Calculated properties

We ran r²SCAN+rVV10 on tetragonal KPb2Br5 (I4/mcm) and found that its mean phonon frequency ⟨ω⟩ for K atoms is 84 cm-1, its mean phonon frequency ⟨ω⟩ for Pb atoms is 58 cm-1 and its mean phonon frequency ⟨ω⟩ for Br atoms is 90 cm-1.
We ran DFT (r2SCAN) on orthorhombic lithium permanganate (Cmcm) and found that its mean phonon frequency ⟨ω⟩ for Li atoms is 290 cm-1, its mean phonon frequency ⟨ω⟩ for Mn atoms is 447 cm-1 and its mean phonon frequency ⟨ω⟩ for O atoms is 444 cm-1.
When tetragonal AgCu2SbSe4 (I-42m) is calculated with DFT (r2SCAN), the mean phonon frequency ⟨ω⟩ for Ag atoms is 73 cm-1, the mean phonon frequency ⟨ω⟩ for Cu atoms is 114 cm-1, the mean phonon frequency ⟨ω⟩ for Sb atoms is 136 cm-1 and the mean phonon frequency ⟨ω⟩ for Se atoms is 141 cm-1.
When orthorhombic CaCuO2 (Cmmm) is calculated with DFT (r2SCAN), the mean phonon frequency ⟨ω⟩ for Ca atoms is 210 cm-1, the mean phonon frequency ⟨ω⟩ for Cu atoms is 221 cm-1 and the mean phonon frequency ⟨ω⟩ for O atoms is 379 cm-1.
When D024 TiPt3 (P63/mmc) is calculated with DFT (r2SCAN), the mean phonon frequency ⟨ω⟩ for Ti atoms is 198 cm-1 and the mean phonon frequency ⟨ω⟩ for Pt atoms is 119 cm-1.
When RbNiBr3 (P63/mmc) is calculated with r²SCAN+U+rVV10, the mean phonon frequency ⟨ω⟩ for Rb atoms is 54 cm-1, the mean phonon frequency ⟨ω⟩ for Ni atoms is 159 cm-1 and the mean phonon frequency ⟨ω⟩ for Br atoms is 105 cm-1.
When cubic NbRh3 (Pm-3m) is calculated with DFT (r2SCAN), the mean phonon frequency ⟨ω⟩ for Nb atoms is 166 cm-1 and the mean phonon frequency ⟨ω⟩ for Rh atoms is 174 cm-1.
We ran r²SCAN+rVV10 on Sr2MgSbAs (Cmc21) and found that its mean phonon frequency ⟨ω⟩ for Sr atoms is 109 cm-1, its mean phonon frequency ⟨ω⟩ for Mg atoms is 222 cm-1, its mean phonon frequency ⟨ω⟩ for Sb atoms is 105 cm-1 and its mean phonon frequency ⟨ω⟩ for As atoms is 133 cm-1.
We ran DFT (r2SCAN) on tetragonal BaCaSi (P4/nmm) and found that its mean phonon frequency ⟨ω⟩ for Ba atoms is 65 cm-1, its mean phonon frequency ⟨ω⟩ for Ca atoms is 167 cm-1 and its mean phonon frequency ⟨ω⟩ for Si atoms is 189 cm-1.
We ran r²SCAN+rVV10 on orthorhombic Ba2ZnHfS5 (Cmc21) and found that its mean phonon frequency ⟨ω⟩ for Ba atoms is 93 cm-1, its mean phonon frequency ⟨ω⟩ for Zn atoms is 138 cm-1, its mean phonon frequency ⟨ω⟩ for Hf atoms is 104 cm-1 and its mean phonon frequency ⟨ω⟩ for S atoms is 233 cm-1.
When Ba2SrTeO6 (R-3) is calculated with DFT (r2SCAN), the mean phonon frequency ⟨ω⟩ for Ba atoms is 91 cm-1, the mean phonon frequency ⟨ω⟩ for Sr atoms is 173 cm-1, the mean phonon frequency ⟨ω⟩ for Te atoms is 260 cm-1 and the mean phonon frequency ⟨ω⟩ for O atoms is 390 cm-1.
We ran r²SCAN+U on monoclinic ZnNi4O5 (C2/m) and found that its mean phonon frequency ⟨ω⟩ for Zn atoms is 182 cm-1, its mean phonon frequency ⟨ω⟩ for Ni atoms is 229 cm-1 and its mean phonon frequency ⟨ω⟩ for O atoms is 407 cm-1.
When trigonal SrMg2BiSb (P3m1) is calculated with r²SCAN+rVV10, the mean phonon frequency ⟨ω⟩ for Sr atoms is 101 cm-1, the mean phonon frequency ⟨ω⟩ for Mg atoms is 210 cm-1, the mean phonon frequency ⟨ω⟩ for Bi atoms is 76 cm-1 and the mean phonon frequency ⟨ω⟩ for Sb atoms is 104 cm-1.
When Ag2PdIrF8 (P-1) is calculated with DFT (r2SCAN), the mean phonon frequency ⟨ω⟩ for Ag atoms is 85 cm-1, the mean phonon frequency ⟨ω⟩ for Pd atoms is 176 cm-1, the mean phonon frequency ⟨ω⟩ for Ir atoms is 185 cm-1 and the mean phonon frequency ⟨ω⟩ for F atoms is 301 cm-1.
We ran r²SCAN+rVV10 on trigonal ordered CrSe0.5S1.5 (P3m1) and found that its mean phonon frequency is 257 cm-1, its Debye temperature θD from the average phonon frequency is 493 K, its width of the widest forbidden frequency range between phonon bands is 0 cm-1, its zero-point vibrational energy (ZPVE) is 47.8 meV per atom and its cv at 298 K is 0.466 kJ/(kg K).
When Tl2MnSnTe4 (I-42m) is calculated with r²SCAN+rVV10, the mean phonon frequency is 87 cm-1, the Debye temperature θD from the average phonon frequency is 167 K, the width of the widest forbidden frequency range between phonon bands is 18 cm-1, the zero-point vibrational energy (ZPVE) is 16.2 meV per atom and the cv at 298 K is 0.179 kJ/(kg K).